Cr4As3P (Pmm2) by r²SCAN → mean Bader basin volume (Cr) 10.8 Å³, mean Bader basin volume (As) 22.0 Å³, mean Bader basin volume (P) 20.7 Å³